When Mo3Ca2O8 (#2) (300 K) is calculated with r²SCAN+U, the frequency below which heat is carried (50%) is 68 cm-1 and the frequency below which heat is carried (90%) is 180 cm-1.
We ran DFT-r2SCAN on β-TiAl2O5 (300 K) and found that its frequency below which heat is carried (50%) is 87 cm-1 and its frequency below which heat is carried (90%) is 331 cm-1.
When PbO (Pnma) (at 300 K) is calculated with r²SCAN+rVV10, the frequency below which heat is carried (50%) is 44 cm-1 and the frequency below which heat is carried (90%) is 210 cm-1.
We ran r²SCAN+rVV10 on AgBaAs (#194) (300 K) and found that its frequency below which heat is carried (50%) is 50 cm-1 and its frequency below which heat is carried (90%) is 85 cm-1.
When northupite (Na3MgC2O6Cl) (300 K) is calculated with DFT-r2SCAN, the frequency below which heat is carried (50%) is 51 cm-1 and the frequency below which heat is carried (90%) is 179 cm-1.
When NiLaIO6 (#149) (600 K) is calculated with DFT-r2SCAN, the frequency below which heat is carried (50%) is 67 cm-1 and the frequency below which heat is carried (90%) is 208 cm-1.
We ran DFT-r2SCAN on InVO4 (Cmcm) (at 300 K) and found that its frequency below which heat is carried (50%) is 55 cm-1 and its frequency below which heat is carried (90%) is 162 cm-1.
When SrMn2P4O14 (#2) (600 K) is calculated with r²SCAN+U, the frequency below which heat is carried (50%) is 66 cm-1 and the frequency below which heat is carried (90%) is 424 cm-1.
When Heusler FeCo2Ge (600 K) is calculated with DFT-r2SCAN, the frequency below which heat is carried (50%) is 160 cm-1 and the frequency below which heat is carried (90%) is 237 cm-1.
We ran DFT-r2SCAN on chalcopyrite InAgS2 (300 K) and found that its frequency below which heat is carried (50%) is 25 cm-1 and its frequency below which heat is carried (90%) is 88 cm-1.
When ZnMgO2 (#122) (600 K) is calculated with DFT-r2SCAN, the frequency below which heat is carried (50%) is 73 cm-1 and the frequency below which heat is carried (90%) is 190 cm-1.
We ran r²SCAN+rVV10 on ScPSe2S2 (#2) (600 K) and found that its frequency below which heat is carried (50%) is 34 cm-1 and its frequency below which heat is carried (90%) is 113 cm-1.
We ran r²SCAN+rVV10 on SrYAgSe3 (P21/m) (at 300 K) and found that its frequency below which heat is carried (50%) is 32 cm-1 and its frequency below which heat is carried (90%) is 123 cm-1.
We ran r²SCAN+rVV10 on GaSiTe3 (P-31m) (at 300 K) and found that its frequency below which heat is carried (50%) is 26 cm-1 and its frequency below which heat is carried (90%) is 71 cm-1.
When SnFeCu2Se4 (#121) (300 K) is calculated with DFT-r2SCAN, the frequency below which heat is carried (50%) is 30 cm-1 and the frequency below which heat is carried (90%) is 71 cm-1.
We ran r²SCAN+rVV10 on Sn3TeSe8 (#166) (600 K) and found that its frequency below which heat is carried (50%) is 35 cm-1 and its frequency below which heat is carried (90%) is 85 cm-1.